Computed values

| formula | symmetry | theory | remark | result |
|---|---|---|---|---|
| L12 trinickel silicide | - | DFT-r2SCAN | - | volume of the conventional unit cell 41.58 Å³; number of formula units Z 1 |
| Hf2Co3Ni3Si4 | P6/mmm | DFT-r2SCAN | - | conventional cell volume 150.6 Å³; number of atoms in the cell 12 |
| GeO2 | I41/amd | rigid-ion Morse (force field) | - | volume of the conventional unit cell (Z = 4) 122.3 Å³; volume per atom 10.19 Å³ |
| Mn1 Ni3 | P63/mmc, hexagonal | r²SCAN+rVV10 | - | unit-cell volume 89.06 Å³; number of atoms in the cell 8 |
| Ba1 O6 P1 Rh1 | P312, trigonal | optPBE-vdW | - | volume of the conventional unit cell (Z = 1) 124.0 Å³ |
| Cd1 Mo1 N2 | P63mc, hexagonal | DFT-r2SCAN | - | cell volume V (Z = 2) 96.10 Å³ |
| WCo2Al3 | P4/mmm | MS-PBEl | - | cell volume (6 atoms) 76.07 Å³; volume per atom 12.68 Å³ |
| HgC2F6 | R-3m | r²SCAN+rVV10 | - | unit cell volume (hexagonal axes, 27 atoms) 374.2 Å³ |
| La2 Lu1 O6 Y1 | P3m1, trigonal | SCAN | - | volume of the conventional unit cell (10 atoms) 146.9 Å³ |
| NbMo4CuAl2 | Pm | DFT-r2SCAN | - | unit cell volume (Z = 1) 122.1 Å³ |
| CrMoB4 | P6/mmm | DFT-r2SCAN | doubtful | volume of the conventional unit cell 99.97 Å³; number of formula units Z 2 |
| RbNiMoCl6 | P2221 | r²SCAN+U+rVV10 | - | volume of the conventional unit cell (Z = 2) 499.3 Å³; volume per atom 27.74 Å³ |
| Al6PAs5 | C222 | DFT (LDA) | - | unit cell volume (Z = 2) 529.8 Å³; volume per atom 22.08 Å³ |
| Ir2 Ti1 W1 | P4/mmm, tetragonal | DFT-PBEsol | - | volume of the unit cell (4 atoms) 58.82 Å³ |
| Mo3 N2 W1 | Cm, monoclinic | PET-OMAD-S (machine-learned potential) | - | unit cell volume (24 atoms) 284.8 Å³ |
| Co1 F1 O4 Sr3 | I4/mcm, tetragonal | PBE+U | - | unit cell volume 536.8 Å³; number of formula units Z 4 |